DFT results

Crystal, Space group, Case, Theory, Remark, Result
Al₂Ni₉Pd, P4/mmm, -, DFT-r2SCAN, -, interband ε2 (3 eV) 9.2; interband ε2 (5 eV) 6.6
Nb₂O₅(100) [C2/c] on Sr₂Sn(100) [Pnma], -, -, r²SCAN+rVV10, -, work of separation 1.20 J/m²; shortest distance across 2.41 Å; interface dipole 2.48 eV
Ag10Au2In3Sn, Pmmm, -, MACE-MPA-0 (machine-learned potential), -, lowest optical phonon at the zone centre (negative if imaginary) 39.78 cm⁻¹
Cu₂S₂SeSi, Imm2, (011) surface, DFT-r2SCAN, may be polar, surface energy 0.4 J/m²